r²SCAN with HSE06 band edges run on TiAl contact on InAlP₂ (001) (remark: this method failed a lab check: a barrier's change between two contacts on one III–V crystal; this method failed a lab check: a barrier's change between two nitrides or other such compounds on Si or Ge) finished: electron barrier = 1.00 eV, hole barrier = 1.23 eV
r²SCAN with HSE06 band edges run on Hf₅Si₃ contact on 6H-SiC (0001) (remark: this method failed its lab check) finished: electron barrier = 0.70 eV, hole barrier = 2.21 eV
r²SCAN with HSE06 band edges run on ScSi contact on Si (001), with segregated Ag (remark: this method failed its lab check) finished: electron barrier = 0.45 eV, hole barrier = 0.67 eV
r²SCAN with hybrid band edges run on amorphous Zr0.8Si0.2O1.71N0.19 on 4H-SiC (remark: a learned potential made the glass; this method failed a lab check: barrier for electrons) finished: electron barrier = 0.387 eV
r²SCAN+rVV10 with HSE06 band edges run on Ag (111)/Ta₃N₅ (001) (remark: this method failed a lab check: a barrier's change between two metals on one substrate) finished: electron barrier = 0.641 eV, hole barrier = 1.59 eV
r²SCAN+rVV10 with HSE06 band edges run on MoP (0001)/NaErS₂ (101̄4) (remark: this method failed a lab check: a barrier's change between two metals on one substrate; 4f levels left out) finished: electron barrier = 0.314 eV, hole barrier = 2.82 eV
r²SCAN with HSE06 band edges run on ScSi contact on Si (111), with segregated O (remark: this method failed its lab check) finished: electron barrier = 0.37 eV, hole barrier = 0.74 eV
r²SCAN+rVV10 with HSE06 band edges run on HfSiS (001)/ZnGa₂S₄ (100) (remark: this method failed a lab check: a barrier's change between two metals on one substrate) finished: electron barrier = 0.449 eV, hole barrier = 3.12 eV
r²SCAN+rVV10 with HSE06 band edges run on Sn (110)/La₂Hf₂O₇ (110), lattice match 2 (remark: this method failed a lab check: a barrier's change between two metals on one substrate) finished: electron barrier = 2.16 eV, hole barrier = 3.75 eV
r²SCAN+rVV10 with HSE06 band edges run on P42/mnm CoGa3(100) on Pbcn MgTe2O5(110) (remark: this method failed a lab check: a barrier's change between two metals on one substrate) finished: electron barrier = 1.47 eV, hole barrier = 1.80 eV
r²SCAN+rVV10 with HSE06 band edges run on PdAs₂ (110)/NaInSe₂ (101̄4) (remark: this method failed a lab check: a barrier's change between two metals on one substrate) finished: electron barrier = 0.192 eV, hole barrier = 1.59 eV
r²SCAN+rVV10 with HSE06 band edges run on In (101) on KCl (110) (rock salt structure) finished: electron barrier = 2.44 eV
r²SCAN with hybrid band edges run on amorphous Nb₀.₉Al₀.₁O₂.₄ on top of GaN (remark: a learned potential made the glass; this method failed a lab check: barrier for electrons) finished: electron barrier = 0.795 eV
r²SCAN+rVV10 with HSE06 band edges run on VP (101̄0)/cubic CdSe (110), lattice match 2 (remark: this method failed a lab check: a barrier's change between two metals on one substrate) finished: electron barrier = -0.0489 eV, hole barrier = 1.44 eV
r²SCAN+rVV10 with HSE06 band edges run on tetragonal YSi₂ (001)/AgGaTe₂ (103) (remark: this method failed a lab check: a barrier's change between two metals on one substrate) finished: electron barrier = 0.53 eV, hole barrier = 0.53 eV
r²SCAN+rVV10 with HSE06 band edges run on Zr (101̄1)/AlSb (110) (remark: this method failed a lab check: a barrier's change between two metals on one substrate) finished: electron barrier = 0.913 eV, hole barrier = 0.641 eV
r²SCAN+rVV10 with HSE06 band edges run on Cmcm TaB(010) on R-3m Ba2NF(10-11) (remark: this method failed a lab check: a barrier's change between two metals on one substrate) finished: electron barrier = -0.04 eV, hole barrier = 1.88 eV
r²SCAN+rVV10 with HSE06 band edges run on Al (111)/CaTiO₃ (001), lattice match 4 (remark: this method failed a lab check: a barrier's change between two metals on one substrate) finished: electron barrier = 0.198 eV, hole barrier = 3.73 eV
r²SCAN+rVV10 with HSE06 band edges run on K(110) on MgF2(100) (rutile structure) finished: electron barrier = 0.75 eV
r²SCAN+rVV10 with HSE06 band edges run on Ir (100)/CaMoO₄ (001) (remark: this method failed a lab check: a barrier's change between two metals on one substrate) finished: electron barrier = 0.855 eV, hole barrier = 3.96 eV
r²SCAN run on MoSi₂(110)/Si(001), H interstitial at the interface, 1.12×10¹⁴ per cm² (remark: an idealized interface; this method failed its lab check) finished: electron barrier = 0.56 eV, hole barrier = 0.22 eV
r²SCAN+rVV10 with HSE06 band edges run on WB (112)/Cu₂ZnGeTe₄ (001) (remark: this method failed a lab check: a barrier's change between two metals on one substrate) finished: electron barrier = 0.0949 eV, hole barrier = 0.294 eV
r²SCAN+rVV10 with HSE06 band edges run on Nb (110) on HfO₂ (101) (tetragonal zirconia structure) finished: electron barrier = 1.88 eV
r²SCAN with HSE06 band edges run on V₃Si contact on GaP (001) (remark: this method failed a lab check: a barrier's change between two contacts on one III–V crystal; this method failed a lab check: a barrier's change between two nitrides or other such compounds on Si or Ge) finished: electron barrier = 1.22 eV, hole barrier = 1.02 eV
r²SCAN+rVV10 with HSE06 band edges run on Mn₂Au (001)/AgGaTe₂ (101) (remark: this method failed a lab check: a barrier's change between two metals on one substrate) finished: electron barrier = 0.66 eV, hole barrier = 0.39 eV
r²SCAN+rVV10 with HSE06 band edges run on Ta₂AlC (0001)/PtS (101) (remark: this method failed a lab check: a barrier's change between two metals on one substrate) finished: electron barrier = 0.87 eV, hole barrier = 0.70 eV
r²SCAN with HSE06 band edges run on ScAu contact on Ge (110) (remark: this method failed its lab check) finished: electron barrier = 0.42 eV, hole barrier = 0.23 eV
r²SCAN+rVV10 with HSE06 band edges run on Cu₂SnTe₃ (010)/AlInP₂ (001) [zincblende (100)] (remark: this method failed a lab check: a barrier's change between two metals on one substrate) finished: electron barrier = 1.60 eV, hole barrier = 0.586 eV
r²SCAN+rVV10 with HSE06 band edges run on R-3m PtCoO2(01-12) on P-1 Nb2Se9(010) (remark: this method failed a lab check: a barrier's change between two metals on one substrate) finished: electron barrier = 0.961 eV, hole barrier = 0.527 eV
r²SCAN with HSE06 band edges run on Sc₃Si₅ contact on Ge (111) finished: electron barrier = 0.251 eV, hole barrier = 0.402 eV
r²SCAN+rVV10 with HSE06 band edges run on Cu (111)/BaB₂Se₆ (001), lattice match 2 (remark: this method failed a lab check: a barrier's change between two metals on one substrate) finished: electron barrier = 1.03 eV, hole barrier = 1.56 eV
r²SCAN+rVV10 with HSE06 band edges run on Ti (112̄0)/single-layer MoSe₂ contact (remark: the sheet didn't stay whole; this method failed a lab check: a barrier's change between two contacts, against spectra) finished: electron barrier = 0.999 eV, hole barrier = 0.806 eV